When cubic NaLiMgGe (space group No. 216) is calculated with DFT-r2SCAN, the mean electron mass is 0.25 m_e.
We ran DFT-r2SCAN on monoclinic Zr4Co2In4Sn(100) surface (space group No. 10) (Sn termination above In and, on the other side, In termination above Zr) and found that its mean surface energy is 1.18 J/m² and its mean tensile surface stress averaged over directions is 1.8 N/m.
We ran DFT-r2SCAN on monoclinic barium superoxide (space group No. 15) (remark: the magnetic order is undecided) and found that its net moment is 0.40 μB/atom.
We ran DFT-r2SCAN on rhombohedral SrNiCu2Ga4 (space group No. 166) and found that its states at the Fermi level per eV per atom of its element (Sr 4d) is 0.38, its states at the Fermi level per eV per atom of its element (Ni 3d) is 0.47, its states at the Fermi level per eV per atom of its element (Cu 3d) is 0.097, its states at the Fermi level per eV per atom of its element (Ga 4s) is 0.042 and its states at the Fermi level per eV per atom of its element (Ga 4p) is 0.32.
When hexagonal La3AuGeS7 (space group No. 173) is calculated with DFT-r2SCAN, the bulk over shear modulus is 1.95, the longitudinal sound speed is 4.54 km/s, the transverse sound speed is 2.50 km/s, the mean sound speed is 2.79 km/s, the Debye temperature is 290 K and the minimum lattice thermal conductivity is 0.65 W/(m K).
We ran DFT-r2SCAN on Sr2Ca2Pd3 (space group C2/m) and found that its mean Bader basin volume (Sr) is 22.1 Å³, its mean Bader basin volume (Ca) is 15.9 Å³ and its mean Bader basin volume (Pd) is 37.7 Å³.
When triclinic C2H7O2N3 (space group No. 2) is calculated with r2SCAN+rVV10, the elastic constant (C45) is -1.7 GPa, the elastic constant (C46) is 1.7 GPa and the elastic constant (C56) is 0.8 GPa.
We ran r2SCAN+rVV10 on monoclinic ordered TlI0.75Br0.25 (space group No. 13) and found that its energy above hull is 28 meV/atom, its cohesive energy is 2.66 eV/atom, its density is 6.55 g/cm³ and its formation energy with spin-orbit coupling is -0.669 eV/atom.
When tetragonal Mg4RuCu3 (space group No. 123) is calculated with DFT-r2SCAN, the density of states within about 0.2 eV of the Fermi level is 0.332 states/eV per atom, the shear modulus (Hill average) is 43.27 GPa, the Young's modulus (Hill average) is 111.7 GPa, the elastic constant C11 is 175.8 GPa, the elastic constant C12 is 17.39 GPa and the elastic constant C13 is 71.63 GPa.
We ran DFT-r2SCAN on hexagonal CaNiZn(11-22) surface (space group No. 189) (NM calculation) and found that its surface energy is 0.97 J/m2.
We ran DFT-r2SCAN on hexagonal Ca3AgGa3Ge2 (space group No. 189) and found that its electrons per atom (filled shells, Ge 4s) is 1.5, its band centre from the Fermi level (filled shells, Ge 4s) is -8.38 eV, its electrons per atom (filled shells, Ge 4p) is 3.5 and its band centre from the Fermi level (filled shells, Ge 4p) is -2.29 eV.
We ran DFT-r2SCAN on Ta5Nb4Pd (space group P4/mmm) and found that its states at the Fermi level per eV per atom of its element (Ta 5d) is 0.91, its states at the Fermi level per eV per atom of its element (Nb 4d) is 0.94 and its states at the Fermi level per eV per atom of its element (Pd 4d) is 0.30.
We ran DFT-r2SCAN on Zn7Al22O40 (space group C2) and found that its net moment is 0.00 μB/atom.
When tetragonal ScTi2Ir9 (space group No. 123) is calculated with DFT-r2SCAN, the permittivity at 633 nm (ε1) is 15 and the permittivity at 633 nm (ε2) is 27.
We ran r2SCAN+rVV10 on monoclinic BiIrTe (space group No. 14) and found that its field gradient Vzz (Bi) is 73.7 ×10²¹ V/m², its field gradient's asymmetry (Bi) is 0.09, its quadrupole coupling size (Bi) is 752 MHz, its highest NQR line (Bi) is 125 MHz, its field gradient Vzz (Te) is -7.60 ×10²¹ V/m² and its field gradient's asymmetry (Te) is 0.39.
When Zr4CN (space group Cmmm) (-1% biaxial strain in the (010) plane) is calculated with DFT-r2SCAN, the lowest optical phonon at the zone centre (negative if imaginary) is 65.55 cm⁻¹.
We ran r2SCAN+D3(BJ) on a 2D sheet of monoclinic WMoS3Se (space group No. 8) (1L) (remark: doubtful) and found that its surface electron affinity is 4.33 eV.
We ran DD-RSH-CAM with spin-orbit coupling on monoclinic Ag2ZnSiS4 (space group No. 7) and found that its calculated band gap is 3.53 eV. As measured, it has a band gap of 3.28 eV (monoclinic, direct).
When a random alloy of Fe0.25In1.75O3 (space group R-3c) is calculated with r2SCAN+U, the energy of formation is -1.87 eV/atom.
When ZrV2B2 (space group I4/mmm) is calculated with N12, the density of states within about 0.4 eV of the Fermi level is 0.537 states/eV per atom.
When cubic K2NaCrH6 (space group No. 225) is calculated with r2SCAN shifted to the HSE06 gap, the refractive index at long wavelengths is 1.69, the electronic permittivity is 2.86, the refractive index at 589 nm is 1.72, the Abbe number is 31, the onset of direct absorption at 1 per μm is 5.55 eV and the calculated onset above band gap is 0.78 eV.
We ran DFT-r2SCAN on orthorhombic Fe5Zn (space group No. 65) and found that its calculated band gap is 0.00 eV.
When a film of SiO2(10-10) (P3221) on Al(111) (Fm-3m) is calculated with r2SCAN+rVV10 (remark: this method missed its lab check), the electronic permittivity of the film along the normal is 2.43.
When vanadium substituting for scandium in monoclinic ordered Sc0.25Ga0.75N (space group No. 8) (Δμ at the growth limit of lowest defect ΔHf) is calculated with r2SCAN with HSE06 band edges (remark: further charges may be stable), the formation energy with Fermi level at valence band top (charge +2) is -4.20 eV, the formation energy with Fermi level at valence band top (charge +1) is -2.36 eV and the formation energy with Fermi level at valence band top (charge 0) is 0.29 eV.
When the Sr2Nb5O9(001) (P4/mmm)/Nd2S3(101) (Pnma) interface is calculated with r2SCAN+rVV10 with HSE06 band edges (remark: this method failed a lab check: a barrier's change between two metals on one substrate; 4f levels left out), the electron barrier is -0.0487 eV and the hole barrier is 1.48 eV.
When PtHgF6 (space group R-3) is calculated with DFT-HSE06, the calculated smallest direct gap is 3.675 eV.
When monoclinic Sc2PdPtZn (space group No. 8) is calculated with SOGGA, the density of states within about 0.4 eV of the Fermi level is 0.638 states/eV per atom.
We ran DFT-r2SCAN on Sc10Ga3Te3 (space group P-62m) and found that its resistivity times mean free path along worst axis is 43.6 ×10⁻¹⁶ Ω m².
We ran r2SCAN+rVV10 on rhombohedral Zr2Te3 (space group No. 148) and found that its resistivity times mean free path along worst axis is 240 ×10⁻¹⁶ Ω m².
We ran DFT-r2SCAN on hexagonal Ba2Mg6Si3 (space group No. 189) and found that its states at the Fermi level per eV per atom of its element (Ba 5d) is 0.74 and its states at the Fermi level per eV per atom of its element (Si 3p) is 0.42.
We ran DFT-HSE06 on trigonal Cs2KSb2Cl9 (space group No. 164) and found that its calculated least direct gap is 2.96 eV.
When valence-band holes in hexagonal Dy2NiAs2 (space group No. 194) is calculated with r2SCAN with spin–orbit coupling (remark: The undoped crystal's own electrons and holes change the coefficient by 10 μV/K or more up to 10²¹ per cm³ at 300 K, up to 10²¹ at 600 K and up to 10²¹ at 900 K, and the second set's often at heavier doping and lower temperature too. Those values, of which some even have their sign reversed, hang on the overlap, and on giving electrons and holes the same relaxation time. r2SCAN can close a real gap. In the DFT code and without spin-orbit coupling, HSE06 gives these bands no gap), the Seebeck coefficient at 600 K (doping 1e+18 per cm³) is -17 μV/K, the Seebeck coefficient at 600 K (doping 1e+19 per cm³) is -17 μV/K, the Seebeck coefficient at 600 K (doping 1e+20 per cm³) is -16 μV/K and the Seebeck coefficient at 600 K (doping 1e+21 per cm³) is -3 μV/K.